crystal & space group & functional & remark & net moment [μB per formula unit] \\
\hline
tetragonal AgPt$_2$Sm$_2$ & P4/mbm & PBE & 4f moments left out & 0.00 \\
triclinic As$_2$O$_{11}$Te$_3$ & P$\bar{1}$ & r2SCAN+rVV10 & - & 0.00 \\
rhombohedral ZnMn$_3$O$_7$·3H$_2$O & R$\bar{3}$ & r2SCAN+U+rVV10 & - & 9.0 \\
CeNi9Si4 & I4/mcm & r2SCAN & - & 0.00 \\
BaRuIrO6 & P312 & r2SCAN & - & 0.00 \\
Sr4TiCr6O16 & I-43m & r2SCAN & another spin order may be lower & 15.98 \\
orthorhombic AuGeLu & Pnma & r2SCAN & - & 0.00 \\
U3Ni6Si2 & Im-3m & r2SCAN & the magnetic order is undecided & 0.00 \\
monoclinic As$_2$O$_5$PtSr & C2/c & r2SCAN+rVV10 & - & 0.00 \\
rhombohedral O$_{24}$Sb$_7$Y$_9$ & R3m & r2SCANh & - & 0.00 \\
rhombohedral Ba$_2$Mg$_{17}$ & R$\bar{3}$m & r2SCAN+rVV10 & - & 0.00 \\
monoclinic C$_5$H$_{13}$Cl$_3$N$_2$Mn & P2$_1$ & r2SCAN+D3(BJ) & another spin order may be lower & 5.00 \\
orthorhombic FeLi$_2$O$_{12}$P$_4$ & Pmna & HSE06 & the magnetic order is undecided & 0.00 \\
orthorhombic Ga$_3$Y$_4$Zn & Imm2 & r2SCAN & - & 0.92 \\
orthorhombic CoSnY & Pnma & r2SCAN & - & 0.00 \\
Pd2CuB & Pnma & r2SCAN & - & 0.00 \\
ScMo & Pm-3m & PBEsol & - & 0.00 \\
MnCoAl & P4/nmm & optB88-vdW+SOC & another spin order may be lower & 1.49 \\
HfMnAs & Pnma & r2SCAN & - & 0.00 \\
orthorhombic Ba$_2$CuPd$_{10}$S$_2$Sb$_{12}$Sc$_{12}$ & Pmm2 & r2SCAN & - & 0.00 \\
cubic As$_3$B$_4$Si & P$\bar{4}$3m & r2SCAN+rVV10 & - & 0.00 \\
monoclinic CaHO$_4$Ta & Cm & r2SCAN+rVV10 & - & 0.00 \\
Ba3Fe2PtO9 & P63mc & r2SCAN+U & - & 0.00 \\
tetragonal Au$_5$Co$_4$In & P4/mmm & PBEsol & another spin order may be lower & 6.6 \\
rhombohedral Pb$_2$SeTe & R$\bar{3}$m & r2SCAN & - & 0.00 \\
tetragonal AlKTe$_2$ & I$\bar{4}$2d & HSE06 & - & 0.00 \\
orthorhombic InMg$_2$Sn$_3$ & Cmmm & r2SCAN & - & 0.00 \\
orthorhombic FeNbO$_6$Pb$_2$ & Amm2 & rSCAN & other calculations of this phase find no net moment & 4.93 \\
rhombohedral Ba$_2$O$_6$UV & R$\bar{3}$m & r2SCAN+U & - & 3.0 \\
cubic AlCoHfIr & F$\bar{4}$3m & r2SCAN & other calculations of this phase find no net moment & 1.0 \\
EuSi2 & I41/amd & WC & other calculations of this phase find no net moment & 6.84 \\
Fe2PdB2 & P4/mbm & PBEsol & another spin order may be lower & 3.60 \\